Calculated properties

r²SCAN gives La2MgPd3Ga4 in P-4m2 a width of the hyperbolic region of 0.00 eV and a mean interband ε″ (800–2500 nm) of 39.